DFT results

TiO2 (P42/nmc) by DFT-LDA → volume of the unit cell (6 atoms) 56.03 Å³, volume per atom 9.339 Å³
Co3NiCu8 (No. 164) by EAM (force field) → volume of the unit cell (12 atoms) 138.9 Å³
Y2NiAuAl6 (P4mm) by DFT (r2SCAN) → volume of the unit cell 185.8 Å³, number of atoms in the cell 10
CuNiHfO4 (P4122) by r²SCAN+U → volume of the unit cell 317.5 Å³, number of formula units Z 4
CuSe3Br (Pmna) by DFT (r2SCAN) → volume of the unit cell 529.0 Å³, number of formula units Z 4
NbWAl6 (No. 123) by PET-OMat-S (machine-learned potential) → volume of the unit cell 124.7 Å³, number of atoms in the cell 8
BaLa2Ag (P4mm) by r²SCAN+SOC → volume of the unit cell (4 atoms) 147.4 Å³
AcAl2 (No. 74) by DFT (r2SCAN) → volume of the unit cell (12 atoms) 314.9 Å³